Calculated properties

Compound, Symmetry, System, Functional, Remark, Result
monoclinic Ir₂BaP₂, "C2/c, no. 15", -, r2SCAN meta-GGA, -, number of 5p electrons per barium atom in filled states 6.0; EF-referenced center of mass of the occupied Ba 5p partial DOS -13.56 eV; number of 5d electrons per iridium atom in filled states 8.0; EF-referenced center of mass of the occupied Ir 5d partial DOS -3.61 eV; number of 3p electrons per phosphorus atom in filled states 3.7; EF-referenced center of mass of the occupied P 3p partial DOS -4.98 eV
triclinic In₂ZnTe₃Se, "P1, no. 1", "Zn-site Fe, at the allowed chemical potentials that minimize its formation energy", r2SCAN+rVV10 with HSE06 band edges, further charges may be stable, "E_f(q = +1, EF = E_VBM) -0.02 eV; E_f(q = 0, EF = E_VBM) 0.28 eV; E_f(q = -1, EF = E_VBM) 1.66 eV; E_f(q = -2, EF = E_VBM) 4.07 eV"